Cu2NiWS6 in P2/c | r2SCAN+rVV10 | net magnetic moment 0.00 μB per formula unit
Ag3Cr4S8 in R3m | r2SCAN (remark: the magnetic order is undecided) | net magnetic moment 11.00 μB per formula unit
NaCr2ThO8 in I-4m2 | r2SCAN+U | net magnetic moment 0.00 μB per formula unit
InGa3O6 in Cm | r2SCAN | net magnetic moment 0.00 μB per formula unit